According to r²SCAN, BaCaTi₂O₆ (Amm2, No. 38) (under biaxial strain of +3% in the (010) plane) has a maximum first-shell Ca–neighbour separation r_max of 3.040 Å and a strain along the (010) plane normal of -1.344 %.